First-principles data

[DFT-r2SCAN] La2In3Ge3 in Pmmm: reflectance at 450 nm = 65 %, reflectance at 550 nm = 71 %, reflectance at 633 nm = 72 %, reflectance at 650 nm = 73 %
[DFT-r2SCAN] LaCo5 in Imma, (1 1 0) surface plane, Co termination above LaCo2: work function φ = 3.5 eV
[DFT-r2SCAN] platinum diarsenide in Pa-3: static dielectric constant κ = 27
[DFT-r2SCAN] V2Ni3Pd3 in Pmmm, 1 + 1 superlattice: D(E) averaged from about 0.4 eV below to about 0.4 eV above EF = 0.858 states/eV per atom, spin polarisation in the vicinity of the Fermi level = 26.46 %, highest spin moment of any atom = 1.322 μB
[DFT-r2SCAN] La2MoO6 in I-42m: slope of Eg versus pressure = -10.8 meV/GPa, computed band gap volume deformation potential = 1.15 eV, computed derivative of the smallest direct gap with respect to ln V = 1.13 eV, bulk modulus B = 107 GPa
[DFT-HSE06] InPSeS3 in P1: computed Eg (direct) = 3.26 eV, computed band gap with SOC = 3.09 eV
[r2SCAN with HSE06 band edges] lanthanum on silicon(110): Schottky barrier to the conduction band = 0.42 eV, Schottky barrier to the valence band = 0.70 eV [lab value: La on Si: Schottky barrier for electrons 0.4 eV (n-type), Schottky barrier for holes 0.7 eV (p-type)]
[DFT-PBEsol] GdCd3 in P63/mmc, (0001) surface, 4.9 Å film: magnetization M = 1.9 μB/atom